{"formula": "Cs₂Mn₃Te₄", "sg": "Ibam", "xc": "r2SCAN", "Curie Weiss temperature [K]": -1040}
{"formula": "Ba₄InBi₄", "sg": "P4₂/nmc", "xc": "r²SCAN+rVV10", "states at Fermi level with spin-orbit coupling [per eV per atom]": 0.40}
{"formula": "Au(111) on scheelite-type CaWO₄(112)", "xc": "r²SCAN+rVV10 with HSE06 band edges", "electron barrier [eV]": 2.12}
{"formula": "Ag2AuF8", "sg": "C2/m", "xc": "r2SCAN", "resistivity times mean free path along worst axis [×10⁻¹⁶ Ω m²]": 172}
{"formula": "CaCu₆In₆", "sg": "Immm", "xc": "r2SCAN", "width of hyperbolic range [eV]": 0.00, "mean interband ε2 from 800 to 2500 nm": 49}
{"formula": "Sr₂AlGeP", "sg": "P2₁/m", "xc": "PBEsol", "shear modulus (Hill average) [GPa]": 21.43, "Young's modulus (Hill average) [GPa]": 53.43, "Poisson's ratio (Hill average)": 0.247, "longitudinal speed of sound in a polycrystal [km/s]": 4.171, "transverse speed of sound in a polycrystal [km/s]": 2.419, "elastic Debye temperature [K]": 264.0}
{"formula": "TiSi2-type titanium digermanide(001) slab", "case": "10.9 Å film", "xc": "LDA", "surface energy [J/m2]": 1.86}
{"formula": "InGa₃Sn₃", "sg": "R-3", "xc": "r2SCAN", "resistivity times mean free path along worst axis [×10⁻¹⁶ Ω m²]": 14.7}